We ran r2SCAN on TaNb3In in C2/m and found that its number of 5d electrons per tantalum atom in filled states is 3.9, its barycentre of the filled part of the Ta 5d band referenced to the Fermi energy is -1.89 eV, its number of 4d electrons per niobium atom in filled states is 4.3, its barycentre of the filled part of the Nb 4d band referenced to the Fermi energy is -1.79 eV, its number of 5s electrons per indium atom in filled states is 1.0 and its barycentre of the filled part of the In 5s band referenced to the Fermi energy is -6.51 eV.
We ran r²SCAN+U on Ba4Nb3VO12 in Im-3m and found that its number of 5p electrons per barium atom in filled states is 5.9, its barycentre of the filled part of the Ba 5p band referenced to the Fermi energy is -13.58 eV, its number of 4d electrons per niobium atom in filled states is 2.7, its barycentre of the filled part of the Nb 4d band referenced to the Fermi energy is -5.99 eV, its number of 3d electrons per vanadium atom in filled states is 3.4 and its barycentre of the filled part of the V 3d band referenced to the Fermi energy is -2.06 eV.
We ran r2SCAN on HgIr2O6Pd in Cmmm, No. 65 and found that its number of 2p electrons per oxygen atom in filled states is 4.9 and its barycentre of the filled part of the O 2p band referenced to the Fermi energy is -4.88 eV.
When Co3Ge4Sc2 in Cmce, No. 64 is calculated with r2SCAN, the number of 4p electrons per germanium atom in filled states is 3.0 and the barycentre of the filled part of the Ge 4p band referenced to the Fermi energy is -3.66 eV.
We ran r2SCAN on AgAu3Mg4 in R-3m, No. 166 and found that its number of 4d electrons per silver atom in filled states is 9.9, its barycentre of the filled part of the Ag 4d band referenced to the Fermi energy is -5.41 eV, its number of 5d electrons per gold atom in filled states is 9.8 and its barycentre of the filled part of the Au 5d band referenced to the Fermi energy is -5.09 eV.
When C12H26N6O8 in P-1, No. 2 is calculated with r²SCAN+rVV10, the number of 2p electrons per carbon atom in filled states is 2.4, the normalized first moment of the occupied C 2p projected density of states about the VBM is -4.60 eV, the number of 1s electrons per hydrogen atom in filled states is 0.6, the normalized first moment of the occupied H 1s projected density of states about the VBM is -5.64 eV, the number of 2p electrons per oxygen atom in filled states is 4.7 and the normalized first moment of the occupied O 2p projected density of states about the VBM is -2.80 eV.
We ran r2SCAN on Ba6Re2ON6 in R-3 and found that its number of 2p electrons per nitrogen atom in filled states is 4.3 and its barycentre of the filled part of the N 2p band referenced to the Fermi energy is -4.41 eV.
We ran r2SCAN on Ag2Ga4Mg3 in C2/m, No. 12 and found that its number of 4d electrons per silver atom in filled states is 9.8, its barycentre of the filled part of the Ag 4d band referenced to the Fermi energy is -5.60 eV, its number of 4s electrons per gallium atom in filled states is 1.3, its barycentre of the filled part of the Ga 4s band referenced to the Fermi energy is -6.68 eV, its number of 4p electrons per gallium atom in filled states is 2.8 and its barycentre of the filled part of the Ga 4p band referenced to the Fermi energy is -3.21 eV.
When InNi3Sn5 in P6/mmm, No. 191 is calculated with r2SCAN, the number of 5s electrons per tin atom in filled states is 1.5, the barycentre of the filled part of the Sn 5s band referenced to the Fermi energy is -7.39 eV, the number of 5p electrons per tin atom in filled states is 2.6 and the barycentre of the filled part of the Sn 5p band referenced to the Fermi energy is -3.61 eV.
When C3N3Sb2Ti8 in P-3m1, No. 164 is calculated with r2SCAN, the number of 3d electrons per titanium atom in filled states is 2.7, the barycentre of the filled part of the Ti 3d band referenced to the Fermi energy is -3.22 eV, the number of 2p electrons per carbon atom in filled states is 3.3, the barycentre of the filled part of the C 2p band referenced to the Fermi energy is -3.59 eV, the number of 5s electrons per antimony atom in filled states is 1.6 and the barycentre of the filled part of the Sb 5s band referenced to the Fermi energy is -10.50 eV.
When Ni2TaZr3 in Fmm2, No. 42 is calculated with r2SCAN, the number of 4d electrons per zirconium atom in filled states is 3.2, the barycentre of the filled part of the Zr 4d band referenced to the Fermi energy is -1.77 eV, the number of 5d electrons per tantalum atom in filled states is 4.0, the barycentre of the filled part of the Ta 5d band referenced to the Fermi energy is -1.68 eV, the number of 3d electrons per nickel atom in filled states is 8.8 and the barycentre of the filled part of the Ni 3d band referenced to the Fermi energy is -2.49 eV.
When Ga3MgSr3 in Cmcm, No. 63 is calculated with r2SCAN, the number of 4s electrons per gallium atom in filled states is 1.5, the barycentre of the filled part of the Ga 4s band referenced to the Fermi energy is -5.88 eV, the number of 4p electrons per gallium atom in filled states is 3.0 and the barycentre of the filled part of the Ga 4p band referenced to the Fermi energy is -1.52 eV.
When Ba6HfO8 in Fm-3m, No. 225 is calculated with r2SCAN, the number of 5p electrons per barium atom in filled states is 5.9, the normalized first moment of the occupied Ba 5p projected density of states about the VBM is -10.96 eV, the number of 5d electrons per hafnium atom in filled states is 1.8, the normalized first moment of the occupied Hf 5d projected density of states about the VBM is -1.97 eV, the number of 2p electrons per oxygen atom in filled states is 5.3 and the normalized first moment of the occupied O 2p projected density of states about the VBM is -1.14 eV.
We ran r2SCAN on AgGa3Y2 in Cm, No. 8 and found that its number of 4p electrons per gallium atom in filled states is 2.4 and its barycentre of the filled part of the Ga 4p band referenced to the Fermi energy is -2.75 eV.
When Co2FeMn in P4/mmm, No. 123 is calculated with r2SCAN, the number of 3d electrons per manganese atom in filled states is 5.8, the barycentre of the filled part of the Mn 3d band referenced to the Fermi energy is -1.95 eV, the number of 3d electrons per iron atom in filled states is 6.6, the barycentre of the filled part of the Fe 3d band referenced to the Fermi energy is -2.84 eV, the number of 3d electrons per cobalt atom in filled states is 7.8 and the barycentre of the filled part of the Co 3d band referenced to the Fermi energy is -1.99 eV.
We ran r2SCAN on CuNbTaTe4 in Pm, No. 6 and found that its number of 5s electrons per tellurium atom in filled states is 1.8, its barycentre of the filled part of the Te 5s band referenced to the Fermi energy is -11.57 eV, its number of 5p electrons per tellurium atom in filled states is 4.3 and its barycentre of the filled part of the Te 5p band referenced to the Fermi energy is -3.23 eV.